| Compound | Space group | System | Functional | Remark | Energy relative to the Pmm2 ordering with 60% unlike pairs [meV atom⁻¹] |
|---|---|---|---|---|---|
| InGaAlN3 | P-4m2 | Pmm2 order with 40% unlike pairs | r2SCAN | doubtful: a label or description may not fit the structure that was computed | 3.915 |